DFT results

| compound | space group | system | theory | remark | result |
|---|---|---|---|---|---|
| Ba3(BO3)As | P63/mmc | - | DFT (r2SCAN) | - | ε_s 14 |
| La₃RhNi₂Sn₃(10-10) surface | P-62m | d_slab = 19.2 Å | HISS | - | DOS within ~0.2 eV of E_F 0.285 states/eV per atom |
| C₁₃H₉BrN₂O₂Se | P2₁/c | - | HSE06+D3 | - | average volume per atom 11 Å³ per atom |
| SrNiZn₁₁ | C2/m | - | DFT (r2SCAN) | - | mean Bader charge on strontium atoms 1.29 e; mean Bader charge on nickel atoms -0.42 e; mean Bader charge on zinc atoms -0.08 e |
| KTa₅O₁₃ | Pbcm | - | r²SCAN with spin–orbit coupling | - | SOC-induced valence-band spin splitting 0.00 meV; linear spin-splitting coefficient for holes 0.00 eV Å; spin splitting of the conduction band 0.00 meV; conduction-band spin-splitting coefficient α 0.00 eV Å |
| Pb4Zr3TiO12 | Cm | O vacancy, site 2a at 0.2 0 0.1 | hybrid DFT (HSE06) | further charges may be stable; The perfect crystal gains by a distortion that a defect or a carrier set off in another calculation, so it is probably unstable at 0 K, and these numbers are for the undistorted form | (2+/0) charge transition level above the VBM 2.86 eV; (2+/0) charge transition level below the CBM 1.12 eV |
| PbMgSSe | R3m | - | DFT-PBEsol | - | frequency of the lowest Γ-point optical mode (negative values denote imaginary frequencies) 73.61 cm^-1 |
| Li6FeN4 | P42/nmc | - | DFT (r2SCAN) | - | E(VB) − E(VB−1) in the spin channel of the valence-band maximum 0.45 eV |
| Zn2InF8 | P-1 | - | hybrid DFT (HSE06) | - | theoretical band gap E_g 0.7 eV |
| Fe₄Ni₅Pt | C2/m | - | DFT (r2SCAN) | - | plasma frequency ω_p 5.56 eV; root mean square (RMS) electron velocity on the Fermi surface 4.74 ×10⁵ m/s; electrical resistivity times electron MFP 10.8 ×10⁻¹⁶ Ω m²; minimum plasma frequency 5.31 eV; ħω_p (max) 5.84 eV; resistivity–mean free path product along the best axis 9.86 ×10⁻¹⁶ Ω m² |
| WPd7 | Fm-3m | - | EAM (force field) | - | frequency of the lowest Γ-point optical mode (negative values denote imaginary frequencies) 61.20 cm^-1 |
| FrKAuSb | P21/m | - | r²SCAN+rVV10 | - | conduction-band effective mass along b 0.22 mₑ; m_e*[100] 0.43 mₑ; effective mass of electrons along the ab-plane normal 1.1 mₑ |
| BaSr3Y2Os2O12 | Pn-3 | - | DFT (r2SCAN) | - | theoretical band gap E_g 0.8 eV |
| Rb₃Ac₂BiS₆ | C2/m | S vacancy, on the 8j site with fractional coordinates 0.23, 0.34, 0.71 | r²SCAN+rVV10 with HSE06 band edges | - | (2+/+) charge transition level above the VBM 1.83 eV; (2+/+) charge transition level below the CBM 1.93 eV; (+/0) charge transition level above the VBM 1.97 eV; (+/0) charge transition level below the CBM 1.79 eV |
| K₇PaP₄ | Pmn2₁ | - | r²SCAN+rVV10 | - | formation energy from the elements -0.6 eV per atom |
| monoclinic La₂MnNiO₆ | - | neutral native O interstitial, relative to the pure elements, supercell of 40 atoms | r²SCAN+rVV10 | doubtful: the cells may differ in a second way, such as a distortion that only some of them made, so their differences needn't come from the stated change | formation energy E_f 2.1 eV |
| amorphous Ta78Ti17Si5 oxide | - | - | r²SCAN+rVV10 | a learned potential made the glass | mass per unit volume 6.757 g/cm³; elastic modulus 93.655 GPa; average cation coordination number 5.441; mean bond distance 1.929 Å; energy of formation from the elements -3.050 eV per atom |
| LaTe₂ | P4/nmm | - | r²SCAN+rVV10 | - | Te 5p-band center vs. E_F (occupied states) -2.98 eV |
| CuPtCl₆ | C2/m | - | r²SCAN+rVV10 | - | energy above hull (E_hull) 10 meV/atom; cohesive energy 2.96 eV per atom; crystal density 4.45 g/cm³; formation energy per atom including spin-orbit coupling -0.701 eV per atom |
| CdGeN₂ | I-42d | Cd vacancy | hybrid DFT (HSE06) | - | (-/2-) charge transition level above the VBM 1.22 eV; (-/2-) charge transition level below the CBM 0.80 eV |
| Mg₂Pd₃In₂ | R-3m | - | DFT (r2SCAN) | - | width of the hyperbolic region 0.00 eV; mean interband ε″ (800–2500 nm) 39 |
| AlBiO₃ | C2/m | (001) in-plane biaxial strain of -1% | DFT-PBEsol | - | threshold energy for strong absorption (10 per micrometer) 3.162 eV; reflectivity R(λ = 589 nm) 20.38 %; n(589 nm) 2.646; extinction coefficient k at 589 nm 0.000; n(193 nm) 2.010; extinction coefficient k at 193 nm 1.438 |
| Ba2GdNbO6 | I4/m | - | DFT (r2SCAN) | - | theoretical E_g^dir 3.45 eV |
| Heusler Co2TiSn | Fm-3m | - | r²SCAN with spin–orbit coupling | - | orbital moment of Co for a-axis magnetisation 0.035 Bohr magnetons; orbital moment of Ti for a-axis magnetisation -0.009 Bohr magnetons |
| Al₂SiSe | I-42d | - | hybrid DFT (HSE06) | - | theoretical band gap E_g 1.8 eV |
| Sr₂ZnO₂Br₂ | C2/m | constrained to the Sr₂ZnO₂I₂ lattice | DFT (r2SCAN) | - | theoretical band gap E_g 3.9 eV |
| RhO(OH) | Pmn2₁ | - | hybrid DFT (HSE06) | - | theoretical E_g^dir 3.20 eV; theoretical SOC-corrected band gap 2.74 eV |
| Ag2VO2(PO4) | C2/m | - | r²SCAN with spin–orbit coupling | The holes are so heavy that they may hop rather than move in bands, which the calculation assumes | σ/τ at zero doping and T = 900 K 6e-05 ×10¹⁸ per Ω m s |
| YVO₄ (110) (zircon type)/Cr (110) interface | - | - | r²SCAN+rVV10 with HSE06 band edges | - | electron injection barrier 0.40 eV |
| MgInCrO₄ | P4₁22 | - | r²SCAN+U | - | average phonon frequency of the Mg atoms 329 cm^-1; average phonon frequency of the In atoms 181 cm^-1; average phonon frequency of the Cr atoms 317 cm^-1; average phonon frequency of the O atoms 457 cm^-1 |
| MnSnSe4 | P2/m | - | r²SCAN+rVV10 | - | mean phonon frequency 150 cm^-1; Debye temperature from the first moment of the phonon density of states 287 K; width of the widest forbidden frequency range between phonon bands 0 cm^-1; ZPE 27.8 meV/atom; specific isochoric heat capacity c_v at T = 298 K 0.291 kJ/(kg K) |
| Gd₂Co₁₇ | R-3m | - | DFT (r2SCAN) | - | plasma frequency ω_p 3.51 eV; root mean square (RMS) electron velocity on the Fermi surface 2.63 ×10⁵ m/s; electrical resistivity times electron MFP 16.5 ×10⁻¹⁶ Ω m²; minimum plasma frequency 3.47 eV; ħω_p (max) 3.58 eV; resistivity–mean free path product along the best axis 15.6 ×10⁻¹⁶ Ω m² |